FeCo6Ga3 in P2_1/m, +3% uniaxial strain along [100]; PBEsol; longest distance from Ga to its first shell of neighbours 2.954 Å; mean transverse strain -0.974 %